Q: What does r2SCAN+rVV10 give for HgLi₂SiSe₄ in I-42m?
A: The shear modulus μ is 16 GPa and the tensile modulus is 42 GPa.